* Y2RhPd3Ge4 (P-4m2, no. 115): r2SCAN 450 nm reflectance 47 %, 550 nm reflectance 51 %, 633 nm reflectance 57 %, 650 nm reflectance 58 %
* Cu2CdI4 (I-42m, no. 121): GFN1-xTB (tight binding) min. optical phonon freq. at Γ (imag. as negative) 54.28 1/cm
* BaNb2N4 (Cc, no. 9): r2SCAN highest longitudinal-optic (LO) polar mode frequency 927 1/cm
* TmNiGa (Pnma, no. 62): r2SCAN temperature coefficient of resistivity at 300 K 0.35 % per K, electrical resistivity at 77 K 8.0 micro-ohm cm, electrical resistivity ρ at 300 K of a 8 nm wire oriented along the most favourable of the three axes 43 micro-ohm cm, current-weighted electron mean free path at 300 K 4.2 nm, τ_Drude (300 K) 8.6 fs, κ_el at 300 K from the Wiedemann–Franz relation 18 W m⁻¹ K⁻¹
* Sc3Rh2PtGa3 (P-62m, no. 189): r2SCAN mean Sc Bader volume 10.8 Å^3, mean Rh Bader volume 24.0 Å^3, mean Pt Bader volume 23.5 Å^3, mean Ga Bader volume 16.3 Å^3
* InGaAs2(112) [zincblende (110)]/CdSnP2(110) heterostructure, coincidence cell 2: r²SCAN+rVV10 with HSE06 band edges (remark: not checked against measurements) valence band offset of InGaAs2 with respect to CdSnP2 0.46 eV, conduction band offset of InGaAs2 with respect to CdSnP2 -0.18 eV
* Y6InP2S3 (C2/m, no. 12): r2SCAN In-site V_zz 15.0 ×10²¹ V/m², In quadrupolar asymmetry parameter η_Q 0.38, absolute value of the nuclear quadrupole coupling constant of indium 280 MHz, highest pure quadrupole resonance frequency of indium 46.2 MHz, P-site V_zz 0.89 ×10²¹ V/m², P quadrupolar asymmetry parameter η_Q 0.32
* GdNiGa3Ge (I4/mmm, no. 139), (116)-oriented surface: r2SCAN non-dissociative N2 adsorption energy with the r2SCAN functional -0.40 eV